{"compound": "barium cadmium sulfide BaCdS₂", "space_group": "Pmc2₁", "method": "r²SCAN+rVV10", "K0 [GPa]": 43}
{"compound": "YSbO2S", "space_group": "P21/m", "method": "DFT-r2SCAN", "K0 [GPa]": 79}
{"compound": "strontium iridium nitride SrIrN", "space_group": "P4₂/mmc", "method": "DFT-r2SCAN", "K0 [GPa]": 120}
{"compound": "intermetallic La₂Zn₅In₃", "space_group": "P4̄m2", "method": "DFT-r2SCAN", "K0 [GPa]": 68}
{"compound": "intermetallic Mg₇Zr", "space_group": "Fm3̄m", "method": "DFT-r2SCAN", "K0 [GPa]": 46}
{"compound": "Be2IrO4", "space_group": "I-42d", "method": "DFT-r2SCAN", "K0 [GPa]": 156}
{"compound": "Hg₃ZrS₂Cl₆", "space_group": "P2₁/c", "method": "r²SCAN+rVV10", "K0 [GPa]": 26}
{"compound": "thallium technetium chloride Tl₂TcCl₆", "space_group": "Fm3̄m", "method": "r²SCAN+rVV10", "K0 [GPa]": 24}
{"compound": "Hf5CO8", "space_group": "P-3m1", "method": "DFT-r2SCAN", "K0 [GPa]": 260}
{"compound": "Cr₂GeC MAX phase", "method": "revPBE", "K0 [GPa]": 170, "measured": "bulk modulus 182 GPa (MAX phase)"}
{"compound": "barium yttrium sulfide Ba₅YS₆", "space_group": "C2/m", "method": "r²SCAN+rVV10", "K0 [GPa]": 53}
{"compound": "Cu3TiO4", "space_group": "P21/c", "method": "r²SCAN+U", "K0 [GPa]": 146}
{"compound": "intermetallic Mn₁₃Fe₃", "space_group": "P4/mmm", "method": "DFT-r2SCAN", "K0 [GPa]": 107}
{"compound": "Mg4CuGa", "space_group": "I422", "method": "HSE03", "K0 [GPa]": 50}
{"compound": "barium copper vanadium oxide BaCu₂V₂O₈", "space_group": "I4̄2d", "method": "r²SCAN+U", "K0 [GPa]": 67}
{"compound": "Sr5Ir2Zn5", "space_group": "C2/m", "method": "DFT-r2SCAN", "K0 [GPa]": 33}
{"compound": "intermetallic Pd₂NbGa", "space_group": "P4/mmm", "method": "DFT-r2SCAN", "K0 [GPa]": 189}
{"compound": "La₄SiTe₃", "space_group": "P2/c", "method": "r²SCAN+rVV10", "K0 [GPa]": 59}
{"compound": "intermetallic Y₂Ni₄Al₃", "space_group": "Cmce", "method": "DFT-r2SCAN", "K0 [GPa]": 119}
{"compound": "intermetallic TiCo₂Cu", "space_group": "P4/mmm", "method": "DFT-r2SCAN", "K0 [GPa]": 188}
{"compound": "intermetallic Nb₇Ru", "space_group": "Im3̄m", "method": "DFT-r2SCAN", "K0 [GPa]": 193}
{"compound": "lutetium yttrium copper germanide LuY₃Cu₄Ge₄", "space_group": "P6₃mc", "method": "r²SCAN+rVV10", "K0 [GPa]": 95}
{"compound": "intermetallic HfTiNiRh", "space_group": "F4̄3m", "method": "DFT-r2SCAN", "K0 [GPa]": 173}
{"compound": "zirconium vanadium indium carbide Zr₃VIn₂C₂", "space_group": "P3m1", "method": "DFT-r2SCAN", "K0 [GPa]": 122}